Simulation summary

At the HSE06 with spin–orbit coupling level, monoclinic OSb<sub>2</sub>Te<sub>2</sub> in C2/m shows a undoped conductivity over relaxation time (third, 300 K) of 0.0038 ×10¹⁸ per Ω m s, a undoped conductivity over relaxation time (third, 600 K) of 0.26 ×10¹⁸ per Ω m s and a undoped conductivity over relaxation time (third, 900 K) of 1.3 ×10¹⁸ per Ω m s.
At the GGA-PBEsol level, a Zr<sub>La</sub> center in hexagonal CuGe<sub>2</sub>La<sub>2</sub>Ni in P-6m2 (1/8 substitution) shows a substitution energy of 0.62 eV.
At the GGA-PBEsol level, tetragonal Ag<sub>4</sub>Sc<sub>5</sub>Tl in P4/mmm shows a volume of 20.0 Å³ per atom.
According to r²SCAN, an O<sub>i</sub><sup>×</sup> center in trigonal Cl<sub>6</sub>PbRbSb in P312 (27-site supercell, all Δμ = 0 relative to the elemental phases) has a defect formation energy of 0.35 eV.